Calculated properties

compound  symmetry  case  method  remark  result
Y2ScCu3  P4/mmm  -  PET-OMAD-S (machine-learned potential)  -  lowest zone-center optical phonon frequency (negative if imaginary) 76.41 cm-1
TiGeTe4  P21212  -  optB86b-vdW  doubtful: it includes the strain energy of another functional's geometry  formation energy from the elements -0.28 eV per atom
Sc6FeAs2  P-62m  -  r2SCAN  -  closest Sc–Fe contact distance 2.64 angstrom; closest Sc–As contact distance 2.82 angstrom
BaNbRhAs2  I-4m2  -  r2SCAN  -  plasma energy 1.93 eV; square root of the mean-square Fermi velocity 2.42 ×10⁵ m/s; bulk resistivity × electron mean free path 33.8 ×10⁻¹⁶ Ω m²; ωp,min 1.31 eV; ωp,max 2.17 eV; ρλ along the most favorable axis 27.9 ×10⁻¹⁶ Ω m²
BaY2Ag3  P4/mmm  -  HSE06  -  lowest zone-center optical phonon frequency (negative if imaginary) 47.56 cm-1
ScSbSe3  P21/m  -  r2SCAN + spin-orbit coupling  The undoped crystal's own electrons and holes change the coefficient by 10 μV/K or more up to 10¹⁸ per cm³ at 900 K, and the second set's often at heavier doping and lower temperature too. Those values hang on the gap, and on giving electrons and holes the same relaxation time. r2SCAN usually makes a gap too narrow. HSE06 gives these bands a gap of 1.08 eV  600 K conductivity-to-relaxation-time ratio (undoped) 0.0033 ×10¹⁸ per Ω m s; 900 K conductivity-to-relaxation-time ratio (undoped) 0.064 ×10¹⁸ per Ω m s
BeGaAlSe4  I-4  biaxial ε∥ = -1.6%, (001) plane  r2SCAN  -  calculated bandgap 2.41 eV
SnGe2As3  C2/m  -  optB86b-vdW  -  sliding energy barrier 4.95 meV Å⁻²; sliding energy barrier (higher value if there are two interlayer gaps) 4.95 meV Å⁻²
monolayer WSSe stacked on monolayer PtSSe  -  -  r2SCAN+rVV10  -  binding energy per unit area 16.16 meV Å⁻²; interfacial distance 3.563 angstrom; interface dipole barrier -0.069 eV
Cs2ZrF6  P-3m1  self-trapped electron  r2SCAN  -  self-trapping energy 1.42 eV; energy level below the conduction band minimum 2.99 eV; strain energy of the distorted lattice 1.57 eV; migration barrier 0.36 eV
Ti11Mo5N15  I4mm  V_N[0] center, nitrogen-rich environment  r2SCAN  -  formation energy E_f 1.85 eV
bcc K (100)/orthorhombic Ta3N5 (110)  -  -  r2SCAN+rVV10 with HSE06 band edges  this method failed a lab check: a barrier's change between two metals on one substrate  Ec − EF at the interface 0.20 eV; EF − Ev at the interface 2.04 eV
Ca2TiSiO6  Fm-3m  -  r2SCAN  -  formation energy from the elements -3.28 eV per atom
Mg3Cu2Zn2P4  P-3m1  neutral Cu-on-Zn antisite, 33-atom cell  r2SCAN  -  DOS within ~0.4 eV of EF 0.102 states/eV per atom
Co5Ir  P-62m  -  r2SCAN  -  ρ 11.81 g cm⁻³; cohesive energy Ec 5.11 eV per atom; density of states at the Fermi energy 0.74 per eV per atom
zinc sulfide  P3m1  -  r2SCAN  -  C11 133 GPa; C12 57.0 GPa; C13 45.4 GPa; C33 147 GPa; C44 30.6 GPa; C14 -9.9 GPa